## CsCrP2SeS6 (space group C2)
r²SCAN+rVV10 results
splitting between the top valence band and the next same-spin band: 0.08 eV

## BaUNbO6 (space group P-31c)
r²SCAN+U results
splitting between the top valence band and the next same-spin band: 0.00 eV
depth of the opposite-spin valence-band top below the VBM: 1.35 eV

## Ba2La2NiTe2O12 (space group R-3)
r²SCAN+U results
splitting between the top valence band and the next same-spin band: 0.00 eV

## KFe(CO3)2 (space group R-3)
r²SCAN+U results
splitting between the top valence band and the next same-spin band: 0.06 eV

## Ba2NpAmO6 (space group Fm-3m)
r2SCAN results
splitting between the top valence band and the next same-spin band: 0.21 eV

## Co-åkermanite (Ca2CoSi2O7)
r²SCAN+U results
splitting between the top valence band and the next same-spin band: 0.18 eV

## KMn2O4 (space group P-1)
r²SCAN+U results
splitting between the top valence band and the next same-spin band: 1.47 eV

## Sr2Ni3F10 (space group C2/m)
r²SCAN+U results
splitting between the top valence band and the next same-spin band: 0.00 eV

## orthorhombic perovskite NaMnF3
r²SCAN+U results
splitting between the top valence band and the next same-spin band: 0.00 eV

## Tl2ReO2F4 (space group C2/m)
r²SCAN+rVV10 results
splitting between the top valence band and the next same-spin band: 0.80 eV

## Ruddlesden-Popper BaLa2Fe2O7
r²SCAN+U results
splitting between the top valence band and the next same-spin band: 0.00 eV

## TlMnSnBr5 (space group C2/c)
r²SCAN+U+rVV10 results
splitting between the top valence band and the next same-spin band: 0.30 eV

## NaTl2Ni2F7 (space group I4/mmm)
r²SCAN+U results
splitting between the top valence band and the next same-spin band: 0.00 eV

## FeO (space group C2/c)
r²SCAN+U results
splitting between the top valence band and the next same-spin band: 0.00 eV

## monoclinic TcO2
r2SCAN results
splitting between the top valence band and the next same-spin band: 0.00 eV

## K3CeP2S8 (space group P21/c)
r²SCAN+rVV10 results
splitting between the top valence band and the next same-spin band: 0.00 eV
depth of the opposite-spin valence-band top below the VBM: 1.17 eV